Compound & Space group & Method & Remark & Result \\
\hline
cubic Na$_{2}$CsP & Fm$\bar{3}$m, No. 225 & LDA & - & conventional cell volume (Z = 4) 404.1 Å³; volume per atom 25.25 Å³ \\
monoclinic MgHg$_{2}$PbTe$_{2}$S$_{2}$ & C2, No. 5 & r2SCAN & - & conventional cell volume (16 atoms) 502.3 Å³; volume per atom 31.39 Å³ \\
rhombohedral CrScCa$_{3}$O$_{6}$ & R$\bar{3}$c, No. 167 & PBE+U & - & conventional cell volume (hexagonal axes) 815.8 Å³; number of atoms in the cell 66; volume per atom 12.36 Å³ \\
CoNiSi4 & P4/mmm & PBE & - & conventional cell volume (Z = 1) 77.87 Å³ \\
LuZnFeO4 & R3m & HSE06 & - & conventional cell volume (hexagonal axes, 21 atoms) 256.2 Å³ \\
Ta(AsO3)(TeO3) & P21 & r2SCAN+rVV10 & - & conventional cell volume (18 atoms) 261.0 Å³ \\
Ba2UCuO6 & I4/m & Hartree-Fock & - & conventional cell volume (Z = 2) 309.9 Å³; volume per atom 15.49 Å³ \\
tetragonal Zn$_{2}$Au$_{2}$Sr & P4/nmm, No. 129 & N12 & - & conventional cell volume (Z = 2) 211.3 Å³ \\
orthorhombic AgNa$_{2}$Cl$_{3}$ & Immm, No. 71 & r2SCAN+rVV10 & - & conventional cell volume (12 atoms) 255.3 Å³ \\
cubic CdCo$_{2}$O$_{4}$ (cadmium cobaltite) & Fd$\bar{3}$m, No. 227 & PBE+U & - & conventional cell volume (56 atoms) 601.4 Å³ \\
rhombohedral GaZnIrSr & R3m, No. 160 & r2SCAN & - & conventional cell volume (hexagonal axes, Z = 3) 270.2 Å³; volume per atom 22.52 Å³ \\
orthorhombic CrIClF & Fddd, No. 70 & r2SCAN+U & - & conventional cell volume 1608 Å³; number of formula units Z 16; volume per atom 25.13 Å³ \\
cubic In$_{3}$ScN$_{4}$ & Pm$\bar{3}$m, No. 221 & SCAN & - & conventional cell volume 98.53 Å³; number of atoms in the cell 8 \\
cubic Ag$_{7}$Ir & Fm$\bar{3}$m, No. 225 & HSE06 & - & conventional cell volume 543.9 Å³; number of formula units Z 4 \\
ScInSb2B3N3Te6 & P3 & rev-vdW-DF2 & - & conventional cell volume (Z = 1) 391.7 Å³ \\
trigonal BiGaInCl & P3m1, No. 156 & rev-vdW-DF2 & - & conventional cell volume 240.0 Å³; number of atoms in the cell 8 \\
tetragonal Sc$_{4}$Ge$_{2}$O & I4/mmm, No. 139 & r2SCAN & - & conventional cell volume 253.7 Å³; number of formula units Z 2 \\
Sc3CoCu2 & P2/m & PBEsol & - & conventional cell volume (6 atoms) 95.17 Å³; volume per atom 15.86 Å³ \\
tetragonal CaLiH$_{3}$ & P4/mbm, No. 127 & r2SCAN & - & conventional cell volume 95.10 Å³; number of formula units Z 2 \\
orthorhombic Zn$_{2}$Au$_{10}$Ca & Fmmm, No. 69 & r2SCAN & - & conventional cell volume 954.2 Å³; number of formula units Z 4 \\
hexagonal In$_{3}$Ti$_{4}$ & P6/mmm, No. 191 & r2SCAN & - & conventional cell volume (7 atoms) 133.5 Å³ \\
orthorhombic Pd$_{6}$FeMn$_{2}$ & Fmmm, No. 69 & MACE-MPA-0 (machine-learned potential) & not the ground state & conventional cell volume (36 atoms) 541.7 Å³; volume per atom 15.05 Å³ \\
monoclinic CoFe$_{6}$ & C2/m, No. 12 & MEAM (force field) & - & conventional cell volume 163.1 Å³; number of atoms in the cell 14 \\
Nb3WS8 & R-3m & GFN1-xTB (tight binding) & - & conventional cell volume (hexagonal axes, Z = 3) 583.1 Å³ \\
Ag2AlBSe4 & I-4 & r2SCAN & - & conventional cell volume (16 atoms) 349.0 Å³ \\
LiAl2NbO6 & R3 & r2SCAN & - & conventional cell volume (hexagonal axes, 30 atoms) 284.7 Å³; volume per atom 9.490 Å³ \\
cubic Ga$_{3}$TiN$_{4}$ & Pm$\bar{3}$m, No. 221 & PBEsol & - & conventional cell volume (8 atoms) 76.94 Å³; volume per atom 9.618 Å³ \\
LaLuNiCu & Amm2 & PET-OMat-S (machine-learned potential) & - & conventional cell volume 173.0 Å³; number of formula units Z 2 \\
triclinic C$_{6}$H$_{6}$N$_{2}$O$_{2}$Te & P$\bar{1}$, No. 2 & rVV10 & - & conventional cell volume 388.6 Å³; number of atoms in the cell 34 \\
trigonal PtTe$_{2}$ (platinum ditelluride) & P$\bar{3}$m1, No. 164 & SG4 & - & conventional cell volume (3 atoms) 71.47 Å³; volume per atom 23.82 Å³ \\
orthorhombic PdHf$_{2}$N & Cmcm, No. 63 & r2SCAN & - & conventional cell volume (Z = 4) 239.0 Å³ \\
monoclinic CdLiNa$_{2}$F$_{6}$ & P2$_{1}$/c, No. 14 & r2SCAN & - & conventional cell volume (Z = 2) 242.8 Å³ \\